First-principles data

We ran r2SCAN meta-GGA on wurtz-stannite CdCu2S4Si and found that its highest polar LO phonon frequency is 537 cm-1.
When F6IrNaTl2 (No. 225) (lattice parameters set to K2NaIrF6 values) is calculated with r2SCAN meta-GGA, the theoretical band gap is 2.39 eV.
When CoGa3 (No. 136) is calculated with AM05, the net spin moment is 0.00 μB per atom.
We ran DFT (PBEsol) on Ga3In2As4Sb (R3m) and found that its cell volume per atom is 26.0 Å³ per atom.